r²SCAN run on TiSi [Cmmm] finished: unit cell volume = 57.70 Å³, number of formula units Z = 2
HSE run on Sn5Ge3 [P1] finished: unit cell volume = 216.5 Å³, number of formula units Z = 1
mBEEF run on NaLaSe2 [R-3m] finished: unit cell volume (hexagonal axes) = 340.7 Å³, number of formula units Z = 3
rigid-ion Morse (force field) run on TiGe2O6 [C222] finished: unit cell volume = 319.9 Å³, number of atoms in the cell = 18